DFT results

monoclinic In5GaNAs5 in Cm by SCAN -> volume of the unit cell 595.1 Å³, number of formula units Z 2
rhombohedral Zr2Mo2CrC5 in R3m by SevenNet-l3i5 (machine-learned potential) -> volume of the unit cell (hexagonal axes) 331.4 Å³, number of atoms in the cell 30, volume per atom 11.05 Å³
hexagonal V3AlC2 in P63/mmc by r2SCAN meta-GGA -> volume of the unit cell 130.6 Å³, number of formula units Z 2, volume per atom 10.88 Å³
tetragonal UCoSb2 in I4/mmm by r2SCAN meta-GGA -> volume of the unit cell (Z = 4) 356.8 Å³, volume per atom 22.30 Å³
orthorhombic Cd2HgSTe2 in Imm2 by DFT-LDA -> volume of the unit cell 364.6 Å³, number of atoms in the cell 12
tetragonal BePb3S4 in I-42m by DFT (PBEsol) -> volume of the unit cell (16 atoms) 448.8 Å³
orthorhombic V3Cr2 in Fmmm by DFT (PBEsol) -> volume of the unit cell 242.2 Å³, number of atoms in the cell 20
tetragonal Hf2Au in I4/mmm by r2SCAN meta-GGA -> volume of the unit cell (6 atoms) 121.0 Å³
rhombohedral lead zirconate in R3m by rMS-RPBEl -> volume of the unit cell (hexagonal axes, 15 atoms) 226.4 Å³
monoclinic rubidium chromate in C2/m by r2SCAN meta-GGA -> volume of the unit cell (Z = 4) 524.2 Å³
trigonal HfSiC2 in P3m1 by WC -> volume of the unit cell (4 atoms) 52.60 Å³
hexagonal Hf2GaC in P63/mmc by HSE06 hybrid DFT -> volume of the unit cell 130.6 Å³, number of atoms in the cell 8